First-principles data

crystal & space group & system & theory & result & observed \\
\hline
purple plague (Al2Au) & Fm-3m, No. 225 & at a pressure of 5 GPa & PBEsol & a-axis lattice constant 5.924 Å; theoretical density 8.017 g/cc; average nearest-neighbor distance 2.565 Å; minimum distance from Au to its nearest neighbors 2.565 Å; maximum first-shell bond length around gold 2.565 Å; ΔV/V0 -3.893 % & Al2Au (C1, Fm-3m) at ambient pressure: density 7.5 g/cm³; Al2Au (face-centred cubic, Fm-3m) at ambient pressure: a = 6 Å \\
rock-salt LaTe & Fm-3m & - & r²SCAN+rVV10 & theoretical density 6.56 g/cc; energy relative to the most stable decomposition products -109 meV per atom; E_coh per atom 5.21 eV/atom; DOS at EF 0.69 per eV per atom & density 6.68 g/cm³ (cubic, theoretical density) \\